Calculations on CsPd2Bi2 (space group C2/m) with r2SCAN+rVV10 yield a magnetic moment of 0.00 μB/formula unit.
With r2SCAN+U, we obtain for Ba2CoWO6 (space group Fm-3m) a net magnetic moment of 0.00 μB per formula unit.